Formula; Space group; System; Method; Remark; Result
Al–O glass (40 at.% Al and 60 at.% O); -; Eu at the Al position (Eu_Al); HSE06 hybrid DFT; "this method failed its lab check; a learned potential made the glass"; standard deviation over sites of the transition level above valence band (0/-1) 0.22 eV
C14H24N6Rb2; P-1, #2; -; r2SCAN+rVV10 shifted to the HSE06 gap; -; "theoretical onset above band gap 0.01 eV; efficiency of an ideal solar cell 0.5 μm thick by direct absorption 23.5 %"